DFT-r2SCAN run on SrPd2Ga (Pmmn) finished: cell volume V (8 atoms) = 175.5 Å³